Calculated properties

At the r2SCAN level, TaRu3C(100) (No. 221) shows a surface energy of 1.83 J/m^2.
At the r2SCAN level, CuBe3(0001) (No. 160) shows a surface energy of 2.30 J/m^2.
At the PET-OMat-S (machine-learned potential) level, Ta3Mo(010) (No. 71) (film thickness 6.9 Å) shows a surface energy of 2.47 J/m^2.
At the optPBE-vdW level, GdRhSi(110) (No. 62) (film thickness 7.3 Å) (remark: doubtful: it includes the strain energy of another functional's geometry) shows a surface energy of 1.70 J/m^2.
According to HISS+SOC, MgScCu2Ga2(11-20) (No. 164) (film thickness 8.5 Å) (remark: doubtful: it includes the strain energy of another functional's geometry) has a surface energy of 1.46 J/m^2.
According to r2SCAN, the (110) surface of CaGa2O4 (Pna21) has a surface energy of 0.95 J/m^2.
According to r2SCAN, Cr3Si-type trimolybdenum silicide(321) has a surface energy of 2.94 J/m^2.
At the PBEsol level, Ti3C2N(010) (No. 71) shows a surface energy of 1.68 J/m^2.